{"formula": "ordered RhIn₀.₅Ga₀.₅", "sg": "P4/mmm, #123", "xc": "DFT (r2SCAN)", "mean Rh Bader volume [Å^3]": 17.0, "mean In Bader volume [Å^3]": 15.0, "mean Ga Bader volume [Å^3]": 10.9}
{"formula": "Mg2Pd4Au3", "sg": "C2/m", "xc": "DFT (r2SCAN)", "mean Mg Bader volume [Å^3]": 5.5, "mean Pd Bader volume [Å^3]": 18.2, "mean Au Bader volume [Å^3]": 20.3}